1. SrCaCrF7 in Pnma: HSE06 electronic permittivity 2.17, refractive index 1.47, birefringence 0.031, reflectance below the gap 0.036, electronic polarisability 9.53 Å³ per formula unit
2. MgB2O4 in C2/c: LDA electronic permittivity 3.01, lowest optical vibration at Γ 233 cm⁻¹, highest vibration at Γ, with the longitudinal shift 1297 cm⁻¹, total width of the hyperbolic ranges 528 cm⁻¹, lowest polar vibration 279 cm⁻¹
3. Tl3InSb2Te2Se4 in P-3m1: r²SCAN electronic permittivity 18.37, lowest optical vibration 22 cm⁻¹, highest vibration at Γ, with the longitudinal shift 180 cm⁻¹, largest principal refractive index 4.29, mean Born charge of In 4.94 e
4. Sr2InTaO6 in C2/m: r²SCAN electronic permittivity 4.11, ionic permittivity 20.3, refractive index 2.03, birefringence 0.017, reflectance below the gap 0.115, electronic polarisability 16.3 Å³ per formula unit
5. MnGa2WO8 in Cmmm: r2SCAN+U and HSE06 electronic permittivity 5.43, ionic permittivity 44.3, refractive index 2.33, birefringence 0.485, reflectance below the gap 0.159, electronic polarisability 17.4 Å³ per formula unit
6. AuCrF6 in R-3: HSE06 electronic permittivity 4.18, refractive index 2.04, birefringence 0.105, reflectance below the gap 0.118, electronic polarisability 12.3 Å³ per formula unit
7. Ba2RuO2Se2 in C2/m: r2SCAN and HSE06 electronic permittivity 6.97, ionic permittivity 9.66, refractive index 2.64, birefringence 0.713, reflectance below the gap 0.203, electronic polarisability 24.7 Å³ per formula unit
8. Ba2GeTe4 in Ama2: r2SCAN and r2SCAN+rVV10 electronic permittivity 7.11, ionic permittivity 5.01, refractive index 2.67, birefringence 0.117, reflectance below the gap 0.207, electronic polarisability 43.4 Å³ per formula unit
9. CoW(PO4)2 in P2_1/m: r2SCAN+U and HSE06 electronic permittivity 3.31, ionic permittivity 3.90, refractive index 1.82, birefringence 0.074, reflectance below the gap 0.085, electronic polarisability 14.8 Å³ per formula unit
10. BaCo(SeO3)2 in Pnma: HSE06 electronic permittivity 3.34, refractive index 1.83, birefringence 0.099, reflectance below the gap 0.086, electronic polarisability 15.8 Å³ per formula unit
11. Na(NO3)2(O2) in P-1: r2SCAN+rVV10 shifted to the HSE06 gap electronic permittivity 8.44, refractive index at 589 nm 1.66, birefringence at long wavelengths 3.065, birefringence at 589 nm 1.007, onset of direct absorption at 1 per μm 0.77 eV, calculated onset above band gap 0.00 eV
12. hydrazinium nickel sulfate in P-1: r2SCAN+U+rVV10 and HSE06 electronic permittivity 2.59, ionic permittivity 3.51, refractive index 1.61, birefringence 0.020, reflectance below the gap 0.054, electronic polarisability 17.1 Å³ per formula unit